1. CaGa3Al4 in P4/mmm, no. 123: r²SCAN E_hull 58 meV atom⁻¹, cohesive energy 3.32 eV atom⁻¹, DOS at the Fermi level 0.19 per eV per atom, bare electronic specific heat coefficient γ 3.52 mJ/(mol K²), density 3.80 g/cc
2. CaLaSn6 in P4/mmm, no. 123: r²SCAN E_hull 28 meV atom⁻¹, cohesive energy 3.66 eV atom⁻¹, DOS at the Fermi level 0.44 per eV per atom, bare electronic specific heat coefficient γ 8.32 mJ/(mol K²), density 6.82 g/cc, spin-orbit-corrected formation energy per atom -0.458 eV atom⁻¹
3. Hf7B6C3 in Cmmm: r²SCAN E_hull 41 meV atom⁻¹, cohesive energy 7.53 eV atom⁻¹, DOS at the Fermi level 0.19 per eV per atom, bare electronic specific heat coefficient γ 7.2 mJ/(mol K²), density 11.98 g/cc, spin-orbit-corrected formation energy per atom -0.994 eV atom⁻¹
4. BaCa2Zn in I4/mmm, no. 139: r²SCAN E_hull 40 meV atom⁻¹, cohesive energy 2.01 eV atom⁻¹, DOS at the Fermi level 0.85 per eV per atom, bare electronic specific heat coefficient γ 8.00 mJ/(mol K²), density 3.07 g/cc